Simulation summary

monoclinic Ag2P2O7 (001) (space group C2/m, monoclinic), terminated by half a plane of Ag over 2 O, from the bulk band edges by HSE06 hybrid DFT → E_vac − E_CBM 6.12 eV
orthorhombic ordered InAs0.25P0.75 (001) (space group Amm2, orthorhombic), terminated by half a plane of In over AsP, from the bulk band edges by r²SCAN+rVV10 → E_vac − E_CBM 4.05 eV